According to DFT (PBEsol), MnPt<sub>5</sub> (space group Cmmm, #65) has a current weighted mean free path at 300 K of 9.0 nm and a currents spin polarisation towards the majority of 33 %.